DFT results

At the r²SCAN+rVV10 level, NiAs-type magnesium polonide shows a volume per atom of 28.4 A^3/atom.

According to LDA, Y2ZnMnO6 (C2/m) has a largest atomic spin magnetic moment of 2.878 μB.

According to r2SCAN, La3PdPt2Pb3 (P-62m, #189) has a real permittivity ε′ at 633 nm of -1.6 and an imaginary part of the dielectric constant at a wavelength of 633 nm of 21.

According to r²SCAN with spin–orbit coupling, electron carriers in YSc2N3 (P-3m1, #164) (remark: The undoped crystal's own electrons and holes change the coefficient by 10 μV/K or more up to 10¹⁹ per cm³ at 600 K and up to 10¹⁹ at 900 K, and the second set's often at heavier doping and lower temperature too. Those values hang on the gap, and on giving electrons and holes the same relaxation time. r2SCAN usually makes a gap too narrow. HSE06 gives these bands a gap of 0.90 eV) has a Seebeck coefficient at 600 K and a carrier concentration of 1e+18 cm⁻³ of -256 uV/K, a Seebeck coefficient at 600 K and a carrier concentration of 1e+19 cm⁻³ of -328 uV/K, a Seebeck coefficient at 600 K and a carrier concentration of 1e+20 cm⁻³ of -159 uV/K and a Seebeck coefficient at 600 K and a carrier concentration of 1e+21 cm⁻³ of -47 uV/K.

At the r²SCAN+rVV10 level, HfCr9 (P4/mmm, #123) shows a calculated E_gap of 0.00 eV.

At the r²SCAN+rVV10 level, RbAgThSe3 (Cmcm, #63) (T = 300 K) shows a 50% quantile of the κL-weighted phonon frequency distribution for a 100 nm grain size of 38 1/cm and a 90% quantile of the κL-weighted phonon frequency distribution for a 100 nm grain size of 90 1/cm.

According to DD-RSH-CAM, the Se vacancy in Hg2P2Se6 (C2/c, #15) (8f (0.21, 0.11, 0.16)) has a transition level (0/-2) above Ev of 2.09 eV and a transition level (0/-2) below Ec of 0.04 eV.

At the r²SCAN0 level, CeVO4 (cerium orthovanadate) (I4_1/amd, #141) shows an isotropic shear modulus of 40.3 GPa, an E (polycrystalline average) of 109 GPa, a ν_iso of 0.355, a C11 of 218 GPa, a C12 of 39.3 GPa and a C13 of 82.6 GPa.

At the r²SCAN+U level, Tl2CoGeO6 (R3, #146) shows a largest sphere-integrated spin magnetisation of 2.61 μB.

According to r²SCAN with HSE06 band edges, Mg on Al's site in Al2S3 (I41/amd) (site 8e at 0 0.25 0.2) (remark: further charges may be stable) has a no. of unpaired e⁻ (charge 0) of 1 and a no. of unpaired e⁻ (charge -1) of 0.00.

At the r2SCAN level, La2B3C2 (Cmmm, #65) shows an orbital-resolved DOS at EF for La 5d (eV⁻¹ per La atom) of 0.64, an orbital-resolved DOS at EF for La 4f (eV⁻¹ per La atom) of 0.082, an orbital-resolved DOS at EF for B 2p (eV⁻¹ per B atom) of 0.18 and an orbital-resolved DOS at EF for C 2p (eV⁻¹ per C atom) of 0.16.

According to r2SCAN, YGaSn (P3m1, #156) has a zz component of the Sn electric-field-gradient tensor in its principal axis system of -2.85 ×10²¹ V/m² and an electric field gradient asymmetry η at the tin nucleus of 0.00.